DFT results

Crystal  Symmetry  Functional  Result
ZrN  P63/mmc  DFT-PBE  volume of the conventional unit cell 48.56 Å³; number of atoms in the cell 4
Ta<sub>2</sub>V<sub>2</sub>CN  Pm  optPBE-vdW  volume of the conventional unit cell (Z = 1) 74.51 Å³
In<sub>4</sub>BiN<sub>3</sub>  P-43m  PET-OMAD-S (machine-learned potential)  volume of the unit cell 158.8 Å³; number of formula units Z 1; volume per atom 19.85 Å³
CoAuSi2  Pmn21  DFT-PBE  conventional cell volume (8 atoms) 114.4 Å³
Li<sub>4</sub>Mg<sub>2</sub>Os<sub>2</sub>O<sub>9</sub>  C2/m  DFT-r2SCAN  volume of the unit cell 326.7 Å³; number of formula units Z 2
α-Ta<sub>2</sub>C  -  DFT-PBE  unit cell volume (Z = 1) 41.88 Å³
CdSe  R3m  DFT-PBEsol  unit cell volume (hexagonal axes) 1013 Å³; number of atoms in the cell 36
BaZnIn  P-6m2  PET-OMAD-S (machine-learned potential)  cell volume V 89.58 Å³; number of atoms in the cell 3
K<sub>2</sub>HSBr  P2<sub>1</sub>/m  DFT-r2SCAN  unit cell volume 283.6 Å³; number of formula units Z 2
Sr<sub>4</sub>La<sub>4</sub>Al<sub>6</sub>WSiO<sub>24</sub>  Cmmm  DFT-r2SCAN  unit cell volume (80 atoms) 879.2 Å³; volume per atom 10.99 Å³
Pt<sub>5</sub>AgZn<sub>6</sub>  Cmmm  PET-OMAD-S (machine-learned potential)  unit cell volume 338.6 Å³; number of atoms in the cell 24; volume per atom 14.11 Å³
Bi2Ta3Se6  P63/mcm  r²SCAN+rVV10  cell volume (22 atoms) 552.6 Å³